Calculated properties

Task: estimate the PBEsol+DMFT at 600 K result for tetragonal bismuth cobaltite (double counting: following, kelvin: 600).
Answer: proportion of states on the magnetic ions at that gap's poorer edge 0.00 %

Q: What does r²SCAN+rVV10 give for Ge2Te3 [C2/m, #12]?
A: The formation energy from the elements is 0.00 eV per atom.

Q: What does r²SCAN+rVV10 give for P-62m TaN(11-20) on F-43m InP(100)?
A: The shortest film–substrate distance is 1.73 Å.

Task: estimate the r²SCAN result for GaFe8Ti2Mg [R3m, #160].
Answer: calculated energy band gap 0.00 eV

Q: What does r²SCANh give for α-bismuth oxide?
A: The calculated energy band gap is 3.47 eV.
When it is measured, the band gap is 2.85 eV (α, monoclinic).

Q: What does r²SCAN+rVV10 give for PbAsF7 [P-1, #2]?
A: The B/G ratio is 2.05, the longitudinal sound velocity vL is 3.35 km/s, the transverse sound velocity is 1.82 km/s, the average acoustic velocity is 2.03 km/s, the Debye temp. is 260 K and the amorphous limit of the lattice thermal conductivity is 0.72 W/m·K.

Q: What does r²SCAN give for Y5SnTe4 [I4/m]?
A: The modulus of elasticity in shear is 33 GPa and the elastic modulus is 84 GPa.

Q: What does r²SCAN give for In4La9 [I4/m, #87]?
A: The atomic volume is 34.1 Å^3/atom.

Task: estimate the r²SCAN with HSE06 band edges result for antisite oxygen on the fluorine sublattice (OF) in silver monofluorophosphate [C2/c, #15] (remark: further charges may be stable).
Answer: number of unpaired electrons (q = 0) 1 and number of unpaired electrons (q = -1) 0.00

Q: What does r²SCAN + SOC give for MoW2Te2Se4 [P-6m2, #187]?
A: The energy separation of the spin-split valence bands is 180 meV and the conduction-band spin splitting is 28 meV.

Task: estimate the r²SCAN result for Zr6Sb2As [Amm2, #38].
Answer: reflectivity (450 nm) 40 %, reflectivity (550 nm) 56 %, reflectivity (633 nm) 62 % and reflectivity (650 nm) 61 %

Q: What does r²SCAN+rVV10 with HSE06 band edges give for P-4m2 InGaAs2(100) [zincblende (110)] on F-43m BN(110)?
A: The valence band step from BN to InGaAs2 is 3.11 eV and the conduction band step from BN to InGaAs2 is -2.13 eV.